DFT results

We ran DFT-r2SCAN on YRhF7 in P21/c and found that its elastic stiffness constant C46 is -21.4 GPa.
We ran DFT-r2SCAN on HfMn₅Al₇ intermetallic in Imm2, #44 and found that its elastic stiffness constant C44 is 62.7 GPa, its elastic stiffness constant C55 is 65.1 GPa and its elastic stiffness constant C66 is 88.5 GPa.
When Ba₃AsN in P6₃/mmc, #194 is calculated with r2SCAN+rVV10 (remark: elastically unstable), the elastic stiffness constant C11 is 74.8 GPa, the elastic stiffness constant C12 is 18.0 GPa, the elastic stiffness constant C13 is 10.9 GPa, the elastic stiffness constant C33 is 85.8 GPa and the elastic stiffness constant C44 is -7.6 GPa.
We ran DFT-r2SCAN on Y₃AuGa₃ intermetallic in C2/m, #12 and found that its elastic stiffness constant C46 is 5.5 GPa.
We ran r2SCAN+rVV10 on La₅Y₃P₈ (lanthanum yttrium phosphide) in R-3m, #166 and found that its elastic stiffness constant C11 is 147 GPa, its elastic stiffness constant C12 is 41.7 GPa, its elastic stiffness constant C13 is 54.7 GPa, its elastic stiffness constant C33 is 137 GPa, its elastic stiffness constant C44 is 66.0 GPa and its elastic stiffness constant C14 is -17.7 GPa.
When ZnIn4Ga5 in C2 is calculated with DFT-r2SCAN, the elastic stiffness constant C44 is 7.8 GPa, the elastic stiffness constant C55 is 11.8 GPa, the elastic stiffness constant C66 is 10.9 GPa, the elastic stiffness constant C15 is 6.5 GPa, the elastic stiffness constant C25 is 4.7 GPa and the elastic stiffness constant C35 is -7.9 GPa.
When ZrCo2SiB in I4mm is calculated with DFT-r2SCAN, the elastic stiffness constant C11 is 382 GPa, the elastic stiffness constant C12 is 155 GPa, the elastic stiffness constant C13 is 145 GPa, the elastic stiffness constant C33 is 338 GPa, the elastic stiffness constant C44 is 161 GPa and the elastic stiffness constant C66 is 186 GPa.
When Mg₂InWO₆ (magnesium indium tungsten oxide) in P1, #1 is calculated with r2SCAN+U, the elastic stiffness constant C11 is 292 GPa, the elastic stiffness constant C12 is 131 GPa, the elastic stiffness constant C13 is 102 GPa, the elastic stiffness constant C22 is 274 GPa, the elastic stiffness constant C23 is 112 GPa and the elastic stiffness constant C33 is 258 GPa.
When ErHP₄O₁₂ in P2₁/c, #14 is calculated with DFT-r2SCAN, the elastic stiffness constant C11 is 115 GPa, the elastic stiffness constant C12 is 12.3 GPa, the elastic stiffness constant C13 is 25.2 GPa, the elastic stiffness constant C22 is 78.8 GPa, the elastic stiffness constant C23 is 15.2 GPa and the elastic stiffness constant C33 is 71.1 GPa.
We ran DFT-r2SCAN on SrCaTi₂Ge₂O₁₀ in P2₁, #4 and found that its elastic stiffness constant C46 is 30.5 GPa.
When MgV₃O₉ (magnesium vanadium oxide) in C2/c, #15 is calculated with DFT-r2SCAN, the elastic stiffness constant C11 is 45.8 GPa, the elastic stiffness constant C12 is 17.7 GPa, the elastic stiffness constant C13 is 10.3 GPa, the elastic stiffness constant C22 is 61.1 GPa, the elastic stiffness constant C23 is 25.2 GPa and the elastic stiffness constant C33 is 45.3 GPa.
We ran DFT-r2SCAN on Sc₂S₃ (scandium sulfide) in R-3c, #167 and found that its elastic stiffness constant C11 is 134 GPa, its elastic stiffness constant C12 is 66.4 GPa, its elastic stiffness constant C13 is 63.1 GPa, its elastic stiffness constant C33 is 136 GPa, its elastic stiffness constant C44 is 46.7 GPa and its elastic stiffness constant C14 is -5.0 GPa.
We ran DFT-r2SCAN on Mn₂Zr₃S₈ (manganese zirconium sulfide) in C2/m, #12 and found that its elastic stiffness constant C46 is 1.4 GPa.
When La₂ZnSi (lanthanum zinc silicide) in P2₁/m, #11 is calculated with DFT-r2SCAN, the elastic stiffness constant C44 is 45.2 GPa, the elastic stiffness constant C55 is 24.3 GPa, the elastic stiffness constant C66 is 22.6 GPa, the elastic stiffness constant C15 is 3.5 GPa, the elastic stiffness constant C25 is 0.9 GPa and the elastic stiffness constant C35 is 2.0 GPa.
When Ag₂ZnSiTe₄ in I-4, #82 is calculated with r2SCAN+rVV10, the elastic stiffness constant C11 is 66.9 GPa, the elastic stiffness constant C12 is 41.9 GPa, the elastic stiffness constant C13 is 43.6 GPa, the elastic stiffness constant C33 is 59.9 GPa, the elastic stiffness constant C44 is 22.9 GPa and the elastic stiffness constant C66 is 23.6 GPa.
We ran r2SCAN+rVV10 on CuC10N2H6I4Cl2 in P-1 and found that its elastic stiffness constant C44 is 7.9 GPa, its elastic stiffness constant C55 is 7.4 GPa, its elastic stiffness constant C66 is 6.5 GPa, its elastic stiffness constant C14 is 0.1 GPa, its elastic stiffness constant C15 is -6.8 GPa and its elastic stiffness constant C16 is -2.8 GPa.
When Ba₃Sc₂(PO₄)₄ in P2₁/c, #14 is calculated with DFT-r2SCAN, the elastic stiffness constant C11 is 69.4 GPa, the elastic stiffness constant C12 is 35.9 GPa, the elastic stiffness constant C13 is 41.9 GPa, the elastic stiffness constant C22 is 89.5 GPa, the elastic stiffness constant C23 is 26.3 GPa and the elastic stiffness constant C33 is 181 GPa.
When 3R-WSe₂ is calculated with r2SCAN+rVV10, the elastic stiffness constant C11 is 203 GPa, the elastic stiffness constant C12 is 43.0 GPa, the elastic stiffness constant C13 is 13.3 GPa, the elastic stiffness constant C33 is 44.3 GPa, the elastic stiffness constant C44 is 14.7 GPa and the elastic stiffness constant C14 is 3.6 GPa.
When Sc₅ZrN₆ (scandium zirconium nitride) in C2/m, #12 is calculated with DFT-r2SCAN, the elastic stiffness constant C44 is 170 GPa, the elastic stiffness constant C55 is 170 GPa, the elastic stiffness constant C66 is 173 GPa, the elastic stiffness constant C15 is 5.7 GPa, the elastic stiffness constant C25 is -5.1 GPa and the elastic stiffness constant C35 is 0.6 GPa.
We ran DFT-r2SCAN on Au₆ZnGe₂ (gold zinc germanide) in C2/m, #12 and found that its elastic stiffness constant C44 is 6.9 GPa, its elastic stiffness constant C55 is 19.7 GPa, its elastic stiffness constant C66 is 21.6 GPa, its elastic stiffness constant C15 is -21.4 GPa, its elastic stiffness constant C25 is -6.7 GPa and its elastic stiffness constant C35 is -1.6 GPa.
We ran DFT-r2SCAN on Ba₂Zn₄In₃Ge (barium zinc indium germanide) in P-4m2, #115 and found that its elastic stiffness constant C11 is 72.6 GPa, its elastic stiffness constant C12 is 30.2 GPa, its elastic stiffness constant C13 is 37.4 GPa, its elastic stiffness constant C33 is 74.8 GPa, its elastic stiffness constant C44 is 16.9 GPa and its elastic stiffness constant C66 is 24.5 GPa.
We ran DFT-r2SCAN on Er5Pt2Bi in I4/mcm and found that its elastic stiffness constant C11 is 97.8 GPa, its elastic stiffness constant C12 is 57.7 GPa, its elastic stiffness constant C13 is 64.1 GPa, its elastic stiffness constant C33 is 78.5 GPa, its elastic stiffness constant C44 is 41.2 GPa and its elastic stiffness constant C66 is 29.8 GPa.
We ran DFT-r2SCAN on TmRhAl in Pnma and found that its elastic stiffness constant C44 is 67.0 GPa, its elastic stiffness constant C55 is 41.9 GPa and its elastic stiffness constant C66 is 37.8 GPa.
When SrCaPd intermetallic in P2₁/c, #14 is calculated with DFT-r2SCAN, the elastic stiffness constant C44 is 15.3 GPa, the elastic stiffness constant C55 is 17.2 GPa, the elastic stiffness constant C66 is 15.3 GPa, the elastic stiffness constant C15 is -2.6 GPa, the elastic stiffness constant C25 is -3.3 GPa and the elastic stiffness constant C35 is 0.2 GPa.